Computed values

monoclinic Gd2CoGe2 in C2/m by r²SCAN → elastic constant (C46) 2.0 GPa
tetragonal W2Co in I4/mcm by r²SCAN → lowest optical phonon at the zone centre (negative if imaginary) 37.10 cm⁻¹
Mg4Se3S in R3m, P on Se's site by r2SCAN+rVV10, against HSE06's band edges → defect's donor level, below the conduction-band bottom 3.11 eV, defect's acceptor level, above the valence-band top 1.47 eV, defect's deepest level, from the nearer band edge 1.47 eV, peak of the defect's emission 1.67 eV, defect's classical barrier to capture 1.24 eV
tetragonal Sr2Pt3Sn4Ge in P-4m2 by r²SCAN → formation energy -0.72 eV/atom
tetragonal Ba2HfSe4 in I4/mmm by r2SCAN+rVV10 → gap slope with pressure -27.6 meV/GPa, theoretical gap slope with log volume 1.51 eV, theoretical least direct gap slope with log volume 2.57 eV, hydrostatic bulk modulus 54.5 GPa
Sc(SO4)(OH) in C2/c by r2SCAN shifted to the HSE06 gap → refractive index at long wavelengths 1.65, electronic permittivity 2.73, refractive index at 589 nm 1.67, birefringence at long wavelengths 0.046, birefringence at 589 nm 0.050, Abbe number 57
orthorhombic InAl2As3 in Imm2, light: lamp, lifetime: 1, gap: HSE06, bands: semilocal by a photovoltaic cell's simulation (drift-diffusion, with HSE06's gap and AMSET on r2SCAN's bands) → cell efficiency under the lamp 26.0 %, open-circuit voltage under the lamp 0.90 V, short-circuit current per watt under the lamp 365 mA/W, fill factor under the lamp 79 %
a-As-S-Se (34 at.% S and 32 at.% Se, balance As) by r2SCAN+rVV10 (remark: a learned potential made the glass) → density 3.68 g/cm³
Sr2LuFeO6 in Fm-3m by HSE06 (remark: not the ground state; doubtful: two programs disagree under PBEsol) → theoretical band gap 2.08 eV
orthorhombic Zn2AlO2N in Cmc21, Mg atom occupying an Al lattice site (MgAl) by r2SCAN with HSE06 band edges (remark: further charges may be stable) → zero phonon line (electron capture at charge 0) 1.87 eV, relaxation energy (electron capture at charge 0) 0.62 eV, mean phonon energy (electron capture at charge 0) 67 meV, lower bound on the Huang Rhys factor (electron capture at charge 0) 9.3, classical barrier to nonradiative capture (electron capture at charge 0) 0.63 eV, emission peak if radiative (electron capture at charge 0) 1.25 eV
Ca3Zr2SnN6 in C2/m by r²SCAN → rms displacement at 298 K (Sn, a) 0.060 Å, rms displacement at 298 K (Sn, b) 0.060 Å, rms displacement at 298 K (Sn, c) 0.064 Å, rms displacement at 298 K (N, a) 0.068 Å, rms displacement at 298 K (N, b) 0.068 Å, rms displacement at 298 K (N, c) 0.067 Å
tetragonal La438 in I4/mmm, T = 600 K by r2SCAN+U → lattice thermal conductivity (a) 3.2 W/(m K), lattice thermal conductivity (b) 3.2 W/(m K), lattice thermal conductivity (c) 1.7 W/(m K)
Hf2Zn3 in Cmcm, (111) surface by r²SCAN → surface energy 1.75 J/m2
monoclinic Ag2Al2SSe3 in C2 by MACE-MPA-0 (machine-learned potential) → formation energy -0.66 eV/atom
monoclinic K2Li2PuS4 in C2/m by r²SCAN → volume 23.2 Å³/atom
orthorhombic TiAl2 in Cmcm by HSE06 → theoretical band gap 0.00 eV
Na4AgPd3O8 in C2/m by r2SCAN shifted to the HSE06 gap → theoretical onset above band gap 0.02 eV, onset of direct absorption at 10 per μm 2.04 eV, efficiency of an ideal solar cell 0.5 μm thick by direct absorption 20.4 %
tetragonal ScZr6In(101) slab in P4/mmm, outermost layer 2 Zr, subsurface ZrIn by r²SCAN → work function 3.29 eV
rhombohedral In4Al2P3Sb2As in R3, biaxial ε_∥ = -1.5%, (10-10) plane by HSE06 → theoretical band gap 0.49 eV
rhombohedral Rb4HgBi2 in R-3m by r2SCAN+rVV10 → field gradient Vzz (Bi) 57.4 ×10²¹ V/m², field gradient's asymmetry (Bi) 0.00, quadrupole coupling size (Bi) 585 MHz, highest NQR line (Bi) 97.5 MHz
Ti3WGa2 in P4/mmm by r²SCAN → absorption of a small sphere in water (400 to 700 nm) 11 μm²/μm³, absorption of a small sphere in water (700 to 1350 nm) 3.5 μm²/μm³
In2Te5(II) in C2/c by r2SCAN+rVV10 → bulk modulus 19 GPa
Li2CaNpTe4 in P2/m by r2SCAN+rVV10 shifted to the HSE06 gap → theoretical onset above band gap 0.30 eV, onset of direct absorption at 10 per μm 1.71 eV, direct absorption at 589 nm 16 per μm, efficiency of an ideal solar cell 0.5 μm thick by direct absorption 24.4 %
HfZr2C3 in C2/m by r²SCAN (remark: metallic, and in good metals electrons carry most of the heat) → bulk over shear modulus 1.32, longitudinal sound speed 7.45 km/s, transverse sound speed 4.58 km/s, mean sound speed 5.05 km/s, Debye temperature 641 K, minimum lattice thermal conductivity 1.7 W/(m K)
monoclinic Au4MoO4 in P2/c by r²SCAN → theoretical band gap 0.00 eV
SrCaAu2Ga2 in P-3m1, (11-20) surface, 6.8 Å film by HISS (remark: doubtful: it includes the strain energy of another functional's geometry) → surface energy 1.01 J/m2
Th2TaOs5B2O2 in I4/mmm by r²SCAN (remark: the magnetic order is undecided) → largest atomic moment 0.21 μB, magnetisation 0.03 T, size of the spin polarisation at Fermi level 1 %, lead of parallel spins over the best other order 3 meV per magnetic atom
orthorhombic iron disulfide, uniaxial ε_[010] = +2.4%, ε_⊥ = 0 by HSE06 → theoretical smallest direct gap 2.904 eV
rhombohedral gadolinium oxide in R-3c, T = 300 K by r²SCAN → lattice thermal conductivity (a) 10 W/(m K), lattice thermal conductivity (b) 10 W/(m K), lattice thermal conductivity (c) 8.6 W/(m K); vs expt.: Gd2O3 (Ia-3): thermal conductivity 0.1 W/(cm K)
tetragonal LaNiAsO in P4/nmm by r²SCAN → formation energy -2.05 eV/atom
orthorhombic Cs2NiAs2 in Cmcm by r2SCAN+rVV10 → mean Bader charge (Cs) 0.71 e, mean Bader charge (Ni) 0.01 e, mean Bader charge (As) -0.71 e
Ni2Al in Fd-3m, on the lattice of Ni2In by SevenNet-0 (machine-learned potential) (remark: without LO-TO splitting) → highest zone-center phonon frequency 302 cm-1